Cd3HgZn3S7 [R3m] by DFT-PBEsol → mean atomic volume 22 Å³ per atom
ordered In0.25Ga0.75N [Cm], Ga-on-In antisite defect, in equilibrium with the phases into which the crystal would decompose by r2SCAN with HSE06 band edges (remark: Its formation energy is below zero at every Fermi level, so either the crystal takes up this defect in bulk, or a competing phase that would limit it isn't listed) → charge-state 0 formation energy (EF at the VB maximum) -0.46 eV
Zr3Ni2Si3Ge [Cm] by r2SCAN+rVV10 → mean atomic volume 15 Å³ per atom
Sr2LaGaO5 [Fmmm], holes by HSE06 + SOC → Seebeck coefficient at room temperature and a carrier concentration of 1e+18 cm⁻³ 592 μV K⁻¹, Seebeck coefficient at room temperature and a carrier concentration of 1e+19 cm⁻³ 395 μV K⁻¹, Seebeck coefficient at room temperature and a carrier concentration of 1e+20 cm⁻³ 206 μV K⁻¹, Seebeck coefficient at room temperature and a carrier concentration of 1e+21 cm⁻³ 76 μV K⁻¹
delta-AuSn [P6_3/mmc], -0.5% uniaxial strain along [11-20] by DFT-PBEsol (remark: doubtful: the k-mesh, or the interpolation on it, may be too coarse) → bulk resistivity at room temperature 11 μΩ-cm [experimental value: unstrained AuSn (P63/mmc): resistivity = 8 μΩ cm (298 K)]
Rb3Ba2NpO6 [C2/m] by DFT-r2SCAN → μ_0M_s 0.095 T
Li5ScO4 [P2/m] by DFT-HSE06 → calculated smallest direct gap 5.72 eV
Nb(100)/HfO2(010) (Pbca) interface by r2SCAN+rVV10 → shortest nearest-neighbour distance across the interface 2.10 Å, interface dipole -0.0832 eV
La4GeSbTe2 [P2/m] by r2SCAN+rVV10 → electric field gradient (EFG) Vzz at germanium nuclei 1.02 ×10²¹ V/m², electric field gradient asymmetry η at the germanium nucleus 0.57, magnitude of e²qQ/h at the Ge site 4.83 MHz, Ge NQR frequency ν_NQR (highest line) 0.784 MHz, electric field gradient (EFG) Vzz at antimony nuclei 2.07 ×10²¹ V/m², electric field gradient asymmetry η at the antimony nucleus 0.61
NbFeNiGa [I-4m2], (100) surface, 3.8 Å film by r2SCAN+rVV10 → surface formation energy 2.5 J/m^2
KTl2SnBr6 [P21/c] by r2SCAN+rVV10 → average atomic basin volume of potassium from Bader analysis 21.3 Å^3, average atomic basin volume of thallium from Bader analysis 32.0 Å^3, average atomic basin volume of tin from Bader analysis 18.4 Å^3, average atomic basin volume of bromine from Bader analysis 39.1 Å^3
SnS2 [Fd-3m], S vacancy, in the growth that favours it most by r2SCAN with HSE06 band edges → charge-state +2 formation energy (EF at the VB maximum) -1.58 eV, charge-state 0 formation energy (EF at the VB maximum) 1.56 eV
Ta2VCo9 [P4/mmm] by DFT-r2SCAN → DOS(EF) (with SOC) 0.56 per eV per atom, cohesive energy including spin-orbit coupling 5.18 eV/atom
BaLaAuS3 [Cmcm], CB electrons by r2SCAN + SOC → maximum PF/τ at room temperature 7.4 ×10¹⁰ W/(m K² s), maximum PF/τ at 600 K 21 ×10¹⁰ W/(m K² s), maximum PF/τ at 900 K 33 ×10¹⁰ W/(m K² s)
AgBi2S3Cl [P21/m], electrons by r2SCAN + SOC (remark: The undoped crystal's own electrons and holes change the coefficient by 10 μV/K or more up to 10¹⁹ per cm³ at 900 K, and the second set's often at heavier doping and lower temperature too. Those values hang on the gap, and on giving electrons and holes the same relaxation time. r2SCAN usually makes a gap too narrow. HSE06 gives these bands a gap of 1.16 eV) → maximum PF/τ at room temperature 4.7 ×10¹⁰ W/(m K² s), maximum PF/τ at 600 K 12 ×10¹⁰ W/(m K² s), maximum PF/τ at 900 K 19 ×10¹⁰ W/(m K² s)
Y2FeO5 [Pnma] by r2SCAN+U → total magnetic moment per atom 0.5 μB/atom